First-principles data

compound  space group  method  result
monoclinic LiGeTaO5  C2/c  r²SCAN  unit cell volume 402.2 Å³; number of atoms in the cell 32
orthorhombic LiTlCl2  Cmcm  CHGNet 0.3.0 (machine-learned potential)  unit cell volume (16 atoms) 431.0 Å³; volume per atom 26.94 Å³
rutile tin dioxide  P4_2/mnm  r2SCAN+rVV10  unit cell volume (6 atoms) 72.00 Å³
trigonal La2Pt3Pb2Bi2  P3m1  r2SCAN+rVV10  unit cell volume 241.4 Å³; number of formula units Z 1
orthorhombic Ba3Ca  Pmm2  r²SCAN  unit cell volume 236.3 Å³; number of formula units Z 1; volume per atom 59.08 Å³
monoclinic PdGeSe  P2_1/c  r2SCAN+rVV10  unit cell volume (Z = 4) 229.1 Å³; volume per atom 19.09 Å³
TiNi2  P63/mmc  GGA-PBEsol  unit cell volume (Z = 4) 144.9 Å³
tetragonal ScTa4Fe5  P4/mmm  MACE-MPA-0 (machine-learned potential)  unit cell volume (10 atoms) 144.5 Å³; volume per atom 14.45 Å³
hexagonal W2MoTe2S4  P-6m2  r2SCAN+rVV10  unit cell volume 188.5 Å³; number of formula units Z 1; volume per atom 20.94 Å³
Hf6FeSe2  P-62m  HSE  unit cell volume (Z = 1) 167.8 Å³; volume per atom 18.65 Å³
triclinic Cu2Hf2O5  P-1  r²SCAN  unit cell volume (72 atoms) 851.8 Å³; volume per atom 11.83 Å³
tetragonal ordered In0.25Al0.75Sb  I-42m  mBEEF  unit cell volume 490.3 Å³; number of atoms in the cell 16
trigonal SnGe4Si7  P3m1  optB86b-vdW  unit cell volume 269.6 Å³; number of formula units Z 1
tetragonal Cs2NiCl5  P4/mmm  r²SCAN  unit cell volume 260.2 Å³; number of atoms in the cell 8
trigonal TiZrPtS6  P3m1  rVV10  unit cell volume (9 atoms) 186.6 Å³
triclinic IBrCl2  P-1  HSE06+D3(BJ)  unit cell volume (Z = 2) 248.6 Å³; volume per atom 31.07 Å³